Computed values

* Ni5S4 [I-42m]: DFT-r2SCAN absorption of a small sphere in water (400 to 700 nm) 30 μm²/μm³, absorption of a small sphere in water (700 to 1350 nm) 5.7 μm²/μm³
* GaZn2Rh4Mg [No. 123]: DFT-r2SCAN absorption of a small sphere in water (400 to 700 nm) 19 μm²/μm³, absorption of a small sphere in water (700 to 1350 nm) 7.8 μm²/μm³